Calculations on Cs2CaZn2O4 (space group C2/m) with DFT (r2SCAN) yield a computed energy band gap of 2.78 eV.

Calculations on Mn6VO12 (space group R-3) with hybrid DFT (HSE06) yield a computed single-spin-channel band gap of 3.68 eV.

With DFT (r2SCAN), we obtain for yttrium oxytungstate (Y2WO6) (space group P2_12_12_1) (temperature: 600 K) a median free path of the heat carriers of 21 nm, a thermal-conductivity-weighted median phonon group velocity of 2.8 km/s and a κ-weighted median phonon relaxation time of 6.6 ps.

With r2SCAN+rVV10, we obtain for Rb2LiYbCl6 (space group Fm-3m) a closest Li–Cl contact distance of 2.52 Å, a closest Yb–Cl contact distance of 2.57 Å and a closest Rb–Cl contact distance of 3.60 Å.

With DFT (r2SCAN), we obtain for the (100) facet of FeNi2 (space group C2/m) (FeNi-terminated, with 2 Ni beneath) a direction-averaged surface stress (tensile positive) of 1.2 N/m.

Calculations on NaLi2CuS2 (space group Ibam) with DFT (r2SCAN) yield a c-axis hole mass mh,c of 0.82 m₀, an effective hole mass parallel to b of 2.1 m₀ and a hole effective mass along [100] of 2.7 m₀.

With PET-OMAD-S (machine-learned potential), we obtain for Ga7AsSb6 (space group I-4m2) an incompressibility of 50 GPa.

With hybrid DFT (HSE06), we obtain for a Ca interstitial (Ca_i) in calcium gallate (CaGa2O4) (space group Pna2_1) (remark: further charges may be stable) a trap level Et − Ev (+2/+1) of 4.72 eV, a trap depth Ec − Et (+2/+1) of 0.15 eV, a trap level Et − Ev (+1/0) of 4.83 eV and a trap depth Ec − Et (+1/0) of 0.04 eV.

Calculations on Na4NiMn3S8 (space group R-3m) with hybrid DFT (HSE06) yield a computed energy band gap of 0.00 eV.

With r2SCAN+rVV10 with HSE06 band edges, we obtain for a hexagonal WSe2 (0001)/rhombohedral CuInO2 (11-20) junction a valence-band offset (WSe2 minus CuInO2) of -0.04 eV and a conduction-band offset (WSe2 minus CuInO2) of -0.31 eV.

Calculations on V3Fe (space group P4/mmm) with DFT (r2SCAN) yield an absorptive part of the interband relative permittivity at 3 eV of 24 and an absorptive part of the interband relative permittivity at 5 eV of 9.2.

Calculations on ScNi2Cu (space group I4/mmm) with DFT (r2SCAN) yield a mean atoms-in-molecules (AIM) basin volume for Sc of 9.6 Å3, a mean atoms-in-molecules (AIM) basin volume for Ni of 14.2 Å3 and a mean atoms-in-molecules (AIM) basin volume for Cu of 13.4 Å3.

Calculations on La3CoO6 (space group Cmc21) (at 600 K) with r2SCAN+U yield a κL along a of 1.5 W/(m·K), a κph ∥ b of 1.4 W/(m·K) and a lattice thermal conductivity along [001] of 2.0 W/(m·K).

Calculations on MgAgP (space group P6_3/mmc) with DFT (r2SCAN) yield a CIELAB lightness L* of 75, a CIELAB a* (+ red, − green) of -3, a color parameter b* of 0.00 and a chroma in the CIE L*a*b* colour space of 3.

With DFT (r2SCAN), we obtain for zinc tellurite (ZnTeO3) (space group Pbca) (temperature: 300 K) a κ_lat of 1.7 W/(m·K), a lattice contribution to thermal conductivity in the isotopically pure limit of 1.7 W/(m·K), a lattice contribution to the thermal conductivity with 100 nm grains of 1.4 W/(m·K), a lattice thermal diffusivity αL of 0.74 mm²/s, a volumetric specific heat at constant volume of 2.28 MJ/(m³ K) and a heat-capacity-weighted anharmonic phonon linewidth as a percentage of frequency of 3.9.

With DFT (r2SCAN), we obtain for Y3RuCu2 (space group P4/mmm) an E_form of -0.29 eV atom⁻¹.